RbLa(NH2)4 in C2/c
functional: DFT (r2SCAN)
volume per atom: 12.8 A^3/atom

thortveitite-type Sc2Ge2O7 in C2/m, at 12 GPa
functional: hybrid DFT (HSE06)
calculated lowest direct bandgap: 6.712 eV
median of the energy distribution of optical transitions: 11.74 eV